Simulation summary

r2SCAN run on BaRh2B2 [I4/mmm] finished: cell volume V = 175.0 Å³, number of formula units Z = 2
PBE run on AuCuIn8 [C222, orthorhombic] finished: cell volume V = 497.2 Å³, number of atoms in the cell = 20
PET-OMat-S (machine-learned potential) run on MoMnFeGa [F-43m] finished: cell volume V = 201.2 Å³, number of formula units Z = 4, volume per atom = 12.58 Å³
PBE+U run on RbCa2V3O10 [P4/mmm, tetragonal] finished: cell volume V = 205.6 Å³, number of atoms in the cell = 16, volume per atom = 12.85 Å³
MACE-MPA-0 (machine-learned potential) run on ZnSnO3 [Amm2, orthorhombic] finished: cell volume V = 173.3 Å³, number of formula units Z = 2
PBEsol run on Pb2Cd3S3Se2 [R3m, rhombohedral] finished: cell volume V (hexagonal axes) = 891.3 Å³, number of formula units Z = 3
r2SCAN run on LuYMn4 [F-43m, cubic] finished: cell volume V (Z = 4) = 469.4 Å³, volume per atom = 19.56 Å³
r2SCAN run on scheelite-type LaAsO4 finished: cell volume V (24 atoms) = 319.9 Å³
PBE run on Mg3CdGe2Si2N8 [P1, triclinic] finished: cell volume V = 192.1 Å³, number of formula units Z = 1
r2SCAN run on Cs2Al2GeSi [P4mm, tetragonal] finished: cell volume V = 177.0 Å³, number of formula units Z = 1, volume per atom = 29.50 Å³
PET-MAD-S 1.6 (machine-learned potential) run on Y2Sc5InN8 [P4/mmm] finished: cell volume V (16 atoms) = 198.3 Å³
r²SCAN+rVV10 run on TaWIrCo5 [Amm2, orthorhombic] finished: cell volume V = 191.2 Å³, number of formula units Z = 2
PBEsol run on ScNbGe2 [Amm2, orthorhombic] finished: cell volume V = 139.3 Å³, number of formula units Z = 2
AM05 run on rocksalt LaN [Fm-3m, cubic] finished: cell volume V (8 atoms) = 144.9 Å³, volume per atom = 18.12 Å³
r²SCAN+U run on AgVO3 [Pnma, orthorhombic] finished: cell volume V (20 atoms) = 289.2 Å³, volume per atom = 14.46 Å³
PBE run on Ta9Co2S6 [P-62m, hexagonal] finished: cell volume V = 306.1 Å³, number of atoms in the cell = 17, volume per atom = 18.01 Å³